Computed values

| Crystal | Symmetry | Case | Method | Remark | Result |
|---|---|---|---|---|---|
| FeNi₄Cu | Pmmm | - | r2SCAN meta-GGA | - | unscreened plasma energy of free electrons 6.17 eV; least unscreened plasma energy over polarisations 5.76 eV; lowest plasmon 11.41 eV; plasmonic quality −ε1/ε2 at 633 nm 0.40; sunlight absorbed by an opaque piece 31 %; daylight through a 10 nm film 19 % |
| Cs₂PO₃F | Pnma | - | r2SCAN shifted to the HSE06 gap | - | onset of direct absorption at 1 per μm 7.59 eV; calculated onset above band gap 1.32 eV; onset of direct absorption at 10 per μm 8.33 eV; direct absorption at 589 nm 0.00 per μm; efficiency of an ideal solar cell 0.5 μm thick by direct absorption 0.0 % |
| K₂EuWO₄(PO₄) | Ibca | - | r2SCAN shifted to the HSE06 gap | - | refractive index at long wavelengths 1.66; electronic permittivity 2.75; refractive index at 589 nm 1.68; birefringence at long wavelengths 0.057; birefringence at 589 nm 0.072; Abbe number 36 |
| Mo3S2SeTe3 | Cm | - | r2SCAN+D3(BJ) | - | lowest optical phonon at the zone centre (negative if imaginary) 83.05 cm⁻¹ |
| Mn₂SnPb₃ | Fmm2 | - | PBEsol+DMFT | - | calculated band gap 0.0 eV |
| Ca2Ni4InSi3 | P-4m2 | - | r2SCAN meta-GGA | - | resistivity times mean free path along worst axis 17.7 ×10⁻¹⁶ Ω m² |
| Ta₂Pb | I4/mmm | - | r2SCAN meta-GGA | - | energy of formation 0.3 eV per atom |
| Zr₂Ni₂Si | C2/c | - | r2SCAN meta-GGA | - | field gradient Vzz (Zr) 2.18 ×10²¹ V/m²; field gradient's asymmetry (Zr) 0.94; quadrupole coupling size (Zr) 9.28 MHz; highest NQR line (Zr) 2.48 MHz; field gradient Vzz (Ni) -2.41 ×10²¹ V/m²; field gradient's asymmetry (Ni) 0.30 |
| La₂Pt₄CuZn₃ | P4̄m2 | - | r2SCAN meta-GGA | - | field gradient Vzz (La) 1.98 ×10²¹ V/m²; field gradient's asymmetry (La) 0.13; quadrupole coupling size (La) 9.88 MHz; highest NQR line (La) 2.11 MHz; field gradient Vzz (Cu) -0.15 ×10²¹ V/m²; field gradient's asymmetry (Cu) 0.00 |
| anti-CdI2-type Ta₂C | - | - | r2SCAN meta-GGA | - | net moment 0.0 μB per atom |
| Sr₆Bi₂Al₁₂O₂₇ | R3 | - | r2SCAN shifted to the HSE06 gap with spin–orbit coupling | - | refractive index at long wavelengths 1.75; electronic permittivity 3.07; refractive index at 589 nm 1.78; birefringence at long wavelengths 0.013; birefringence at 589 nm 0.011; Abbe number 34 |
| NaBaInS3 | Cmcm | - | r2SCAN+rVV10 | - | electron density of states mass 0.57 m_e; effective density of conduction states at 300 K 1.1e+19 per cm³; distance to the next conduction band 0.15 eV; hole mass 1.7 m_e; hole density of states mass 3.4 m_e; effective density of valence states at 300 K 1.6e+20 per cm³ |
| Na₂CdSTe | P3m1 | - | DFT (PBEsol) | - | elastic Debye temperature 207.5 K |
| Ag₂MgSnS₄ | P4̄2m | F substituting for S, in the growth that favours it most | r2SCAN with HSE06 band edges | further charges may be stable | formation energy with Fermi level at valence band top (charge +1) 0.81 eV; formation energy with Fermi level at valence band top (charge -1) 2.91 eV |
| Sr₂ZnAl₂ | Immm | - | r2SCAN meta-GGA | - | reflectance (450 nm) 58 %; reflectance (550 nm) 62 %; reflectance (633 nm) 61 %; reflectance (650 nm) 61 % |
| C₆H₅BrN₂ | P1̄ | at 1 GPa | rVV10 | doubtful | hole mass (harmonic mean over directions) 2.869 m_e |